Calculated properties

## Ga3PAsSb (Cm, monoclinic)
DFT (PBEsol) results
remark: without LO-TO splitting
highest phonon wavenumber at q = 0 (without LO–TO splitting): 349 1/cm

## CuBe6AlSe8 (P-42m, tetragonal), temperature: 300
Boltzmann equation in r2SCAN results
average lattice thermal conductivity at 300 K (r2SCAN): 20.1 W/(m·K)
lattice contribution to the thermal conductivity along the least conducting axis at 300 K, calculated by solving the BTE with the r²SCAN functional: 17.12 W/(m·K)
highest-to-lowest directional ratio of lattice thermal conductivity κ_l at 300 K obtained by solving the BTE with r2SCAN force constants: 1.26
mean phonon Γ/ω at 300 K (r2SCAN BTE): 0.52 %
ratio of coherence conductivity κ_c to total lattice thermal conductivity κ_L at 300 K (BTE with the r2SCAN functional): 1.06 %